{"compound": "UCo6Ge6", "space_group": "P6/mmm, hexagonal", "method": "DFT (r2SCAN)", "CIELAB lightness L*": 74, "a* (CIELAB colour)": -1, "colour coordinate b*": 0.00, "CIELAB chroma C*": 1}
{"compound": "Ba5Mg", "space_group": "P4/mmm, tetragonal", "method": "DFT (r2SCAN)", "shear modulus G [GPa]": 6.9, "elastic modulus [GPa]": 16.7, "Poisson's ratio (μ)": 0.22, "volumetric mass density [g/cm³]": 3.31, "bulk modulus (K) [GPa]": 9.9, "universal anisotropy index A^U": 0.45}